- C2 K2 Pt1 (P-3m1, trigonal): PBE unit-cell volume 122.8 Å³, number of formula units Z 1
- defect chalcopyrite CdGa2Te4 (I-4): AM05 unit-cell volume 450.9 Å³, number of formula units Z 2
- In2 La1 Pd4 Sr1 (P-6m2, hexagonal): r2SCAN unit-cell volume 182.2 Å³, number of formula units Z 1
- Hf1 La2 Mg1 O6 (R-3, rhombohedral): LDA unit-cell volume (hexagonal axes) 375.7 Å³, number of atoms in the cell 30
- Zr3TiN (C2/m): PBEsol unit-cell volume 353.2 Å³, number of atoms in the cell 20
- Hg7 S2 Te5 (R3m, rhombohedral): PBEsol unit-cell volume (hexagonal axes, 42 atoms) 1340 Å³
- Hg5 S2 Se2 Te1 (Imm2, orthorhombic): LDA unit-cell volume 556.5 Å³, number of formula units Z 2
- Ag1 Cd2 F6 Na1 (Pmc21, orthorhombic): r²SCAN+rVV10 unit-cell volume (20 atoms) 280.4 Å³
- O6 Sc1 Y3 (R-3, rhombohedral): HSE06 unit-cell volume (hexagonal axes) 842.1 Å³, number of atoms in the cell 60
- As2 Co1 Fe1 Fr1 (P4/nmm, tetragonal): PBE unit-cell volume (Z = 2) 229.4 Å³
- N3 Nb2 Ta1 (Amm2, orthorhombic): r2SCAN unit-cell volume (Z = 2) 130.0 Å³
- Ca2 O4 V1 (I4/mmm, tetragonal): PBEsol unit-cell volume 163.0 Å³, number of formula units Z 2